| Compound | Space group | Method | Result |
|---|---|---|---|
| Li3NiCO7P | P21/m | r2SCAN+U | field gradient Vzz (Ni) -4.39 ×10²¹ V/m²; field gradient's asymmetry (Ni) 0.73; quadrupole coupling size (Ni) 17.2 MHz; highest NQR line (Ni) 9.32 MHz; field gradient Vzz (C) 3.08 ×10²¹ V/m²; field gradient's asymmetry (C) 0.04 |
| C11H8AuCl2N | Cc | r2SCAN+rVV10 | field gradient Vzz (N) 1.58 ×10²¹ V/m²; quadrupole coupling size (N) 0.781 MHz; highest NQR line (N) 0.636 MHz |